DFT results

BCu₂InSe₄ [No. 82] by TASK => m_e* 0.15 m₀
smirnite (Bi₂O₅Te) by r2SCAN+rVV10 => m_e* 0.84 m₀
SrBi2ZrO6 [R3] by GGA-PBEsol => m_e* 0.87 m₀
AsGdTe [No. 62] by r2SCAN+rVV10 => m_e* 0.25 m₀
C₃Na₃O₉Y [No. 40] by r²SCAN => m_e* 0.98 m₀
C₂₀H₂₀CoN₆O₁₀ [No. 2] by r2SCAN+rVV10 => m_e* 8.80 m₀
Br₄CsRb₃ [No. 221] by r2SCAN+rVV10 => m_e* 0.39 m₀
F₆GaInSr [No. 149] by r²SCAN => m_e* 0.70 m₀
AsBeCaH [No. 156] by r2SCAN+SOC => m_e* 0.53 m₀